DFT results

formula  symmetry  case  functional  remark  result
BiSc3(BO3)4  R32  -  G₀W₀@r2SCAN (with r2SCAN's spin-orbit coupling added)  -  computed minimum direct band gap (G0W0+SOC) 5.26 eV; computed offset of the smallest direct gap above the band gap in G0W0 with SOC 0.07 eV
Cs2KBi2Br9  P-3m1  -  r2SCAN shifted to the HSE06 gap+SOC  -  computed excess of the optical onset over the energy gap 0.18 eV; direct-transition absorption onset at α = 10 × 10⁴ cm⁻¹ 2.61 eV; direct absorption coefficient at 589 nm 0.00 per μm; ideal solar cell efficiency for a 0.5 μm thick absorber with direct absorption only 12.5 %
Bi2Sn2Te5  P-3m1  -  r2SCAN+rVV10 shifted to the HSE06 gap  -  refractive index in the long-wavelength limit 5.79; high-frequency dielectric constant ε_∞ 33.5; refractive index at 589 nm 4.87; optical birefringence (λ → ∞) 0.284; refractive-index anisotropy at 589 nm 0.512; direct-transition absorption onset at α = 1 × 10⁴ cm⁻¹ 0.79 eV
dipotassium peroxide  Cmce  uniaxial strain ∥ [100]: -1.5%  mBJ  doubtful: the pseudopotential, basis or grid may have caused an error  conduction-band effective mass 1.35 m_0
platinum(IV) selenide  R-3m  p-type conduction  r2SCAN+SOC  The undoped crystal's own electrons and holes change the coefficient by 10 μV/K or more up to 10¹⁹ per cm³ at 600 K and up to 10²⁰ at 900 K, and the second set's often at heavier doping and lower temperature too. Those values, of which some even have their sign reversed, hang on the gap, and on giving electrons and holes the same relaxation time. r2SCAN usually makes a gap too narrow. HSE06 gives these bands a gap of 0.76 eV  Seebeck coefficient α for a doping density of 1e+18/cm³ at 600 K -142 uV/K; Seebeck coefficient α for a doping density of 1e+19/cm³ at 600 K 352 uV/K; Seebeck coefficient α for a doping density of 1e+20/cm³ at 600 K 274 uV/K; Seebeck coefficient α for a doping density of 1e+21/cm³ at 600 K 99 uV/K
amorphous Si46Te31S23  -  -  r2SCAN with HSE06's shift  a learned potential made the glass; this method failed a lab check: Tauc gap, between like materials  computed E_Tauc 1.243 eV
NdZnSbO  P4/nmm  -  HSE  4f levels left out  computed energy band gap 0.8 eV
La3Pd4In2  C2/m  -  r²SCAN  -  La 5d contribution to N(E_F) in states per eV per La atom 0.81; La 4f contribution to N(E_F) in states per eV per La atom 0.085; Pd 4d contribution to N(E_F) in states per eV per Pd atom 0.22; In 5s contribution to N(E_F) in states per eV per In atom 0.034; In 5p contribution to N(E_F) in states per eV per In atom 0.71
monoclinic HfSe3 (101)/orthorhombic Cs2Se3 (010) junction  -  -  r2SCAN+rVV10  -  ideal work of separation (W_sep) 0.287 J m-2; minimum distance across the interface d_min 3.31 Å; interface dipole potential 1.85 eV
Cd3Zn2S3Te2(010) slab  Cm  film thickness 8.3 Å  HSE  -  computed energy band gap 2.6 eV
CuZn2AlSe4  I-4  -  r²SCAN  -  average volume per atom 22 Å³/atom
kyanite-type Al2GeO5  P-1  (001) surface, ending in 2 O over Al, from the bulk band edges  r²SCAN  -  surface ionization energy 8.1 eV
Rb2TeAt6  I4/m  -  r²SCAN  -  conduction-band effective mass 0.41 m_0
tetrarooseveltite (bismuth(III) arsenate)  -  -  mBJ  -  computed minimum direct band gap 4.544 eV
CuGaSSe  I212121  in the CuInSSe lattice  r²SCAN  -  nearest-neighbor distance averaged over all atoms 2.421 Å; average distance from the Ga site to its 4 nearest neighbors 2.450 Å
Ca2AgGe2Si  Fmmm  -  r²SCAN  -  CIE L* 73; a* -3; yellowness (b*) -3; CIELAB chroma 5
NiScF5  C2/c  -  r2SCAN+U  -  hole eff. mass (15° from a) 14 m_0; hole effective mass m_h* at 15° from the (001) normal 31 m_0; m_h* (∥ b) 33 m_0
Ba6AuZn2  C2/m  -  r²SCAN  -  magnetization M 0.0 μ_B/atom
(NO2)RuF6  Cmmm  -  r2SCAN+rVV10 shifted to the HSE06 gap  -  refractive index in the long-wavelength limit 1.73; high-frequency dielectric constant ε_∞ 2.98; refractive index at 589 nm 1.76; optical birefringence (λ → ∞) 0.253; refractive-index anisotropy at 589 nm 0.265; V_d 27
Tl2PuSe3  P21/m  -  r2SCAN+rVV10  -  average volume per atom 30 Å³/atom
non-crystalline Zr0.76Y0.16La0.08Ox  -  -  r2SCAN with HSE06's shift  a learned potential made the glass  computed E_Tauc 5.157 eV; refractive index at 633 nm 2.136
KAgHgBr6  P1  -  HSE  -  computed minimum direct band gap 2.65 eV; computed fundamental gap including spin–orbit effects 2.52 eV; computed lowest direct energy gap with spin–orbit effects 2.57 eV
Ca4MgNi3Si8O24  C2  -  r2SCAN+U and HSE06  -  high-frequency dielectric constant ε_∞ 2.98; ε_ion 5.19; optical index n 1.73; birefringence magnitude 0.037; below-bandgap Fresnel reflectance 0.071; clamped-ion polarisability 41.5 Å³ per formula unit
CaCu3Ir4O12  Im-3  V(Ir)^{0}, Ir-rich regime  r²SCAN  -  formation energy before geometry optimization 3.52 eV; change in net magnetic moment 3.6 μ_B